TiPtCu₂ in I4/mmm; PBEsol (remark: without LO-TO splitting); highest phonon wavenumber at q = 0 (without LO–TO splitting): 265 cm-1
LaMn2SiN in Cmcm, at 600 K; r2SCAN; cutoff frequency for 50% of the phonon heat transport: 64 cm-1; cutoff frequency for 90% of the phonon heat transport: 159 cm-1
HfTiNi₂Si₂ in Pmn2₁; r2SCAN; a: 3.711 angstrom; b-axis lattice constant: 6.265 angstrom; lattice parameter c: 7.076 angstrom; calculated density: 8.074 g/cm3; average distance from each atom to its closest neighbor: 2.419 angstrom; shortest interatomic distance: 2.301 angstrom
TiNb in P4/nmm; r2SCAN; plasma energy: 5.14 eV; Fermi-surface rms average of v_F: 3.73 ×10⁵ m/s; interconnect figure of merit ρλ: 7.32 ×10⁻¹⁶ Ω m²; lowest free-carrier plasma energy: 4.63 eV; largest principal value of ω_p: 5.38 eV; ρ_0λ along the best axis: 6.75 ×10⁻¹⁶ Ω m²